At the r2SCAN+rVV10 level, Pt(HF2)F4 (#12) shows a cohesive energy with spin-orbit coupling of 3.10 eV/atom.

According to r2SCAN+rVV10, CaWO4·2H2O (C2/c) has a cohesive energy with spin-orbit coupling of 4.99 eV/atom.

According to r²SCAN, Na3Y3PtO8 (#166) has a cohesive energy with spin-orbit coupling of 5.46 eV/atom.

At the r2SCAN+rVV10 level, NH4W(N2H5)S4 (#62) shows a cohesive energy with spin-orbit coupling of 3.65 eV/atom.

At the r²SCAN level, OsOF3 (#19) shows a cohesive energy with spin-orbit coupling of 4.41 eV/atom.

At the r²SCAN level, Li4OsO5 (#87) shows a cohesive energy with spin-orbit coupling of 4.65 eV/atom.

At the r²SCAN level, polar orthorhombic HfO2 (#29) shows a cohesive energy with spin-orbit coupling of 7.68 eV/atom. Experimentally, HfO2 (phase not stated) has a cohesive energy of 7.815 eV per atom (heats of formation).